Computed values

compound  space group  case  method  result
ordered Mg$_{0.25}$Hg$_{0.75}$O  I4/mmm  -  MACE-MPA-0 (machine-learned potential)  elastic stiffness c44 36.38 GPa; ν$_{VRH}$ 0.393
Li-Ca-Ag compound LiCa$_4$Ag$_3$  Pmm2  -  r2SCAN  nearest-neighbour bond length d(Li–Ag) 2.73 Å; Ag–Ag nearest-neighbor distance 2.84 Å; nearest-neighbour bond length d(Ca–Ag) 3.15 Å
Zr-Cu-Bi compound Zr$_5$CuBi$_3$  P6$_3$/mcm  (11$\bar{2}$0)-oriented surface  r2SCAN+rVV10  γ$_{surf}$ 1.5 J m-2
ordered Mg$_2$RuGe$_{0.5}$Si$_{0.5}$  P$\bar{6}$m2  -  r2SCAN  unscreened Drude plasma energy 5.17 eV; lowest of the three principal unscreened plasma energies 3.16 eV; lowest volume plasmon energy E$_p$ 16.79 eV; −ε$_1$/ε$_2$ at 633 nm 0.31; solar energy absorption of an opaque layer 45 %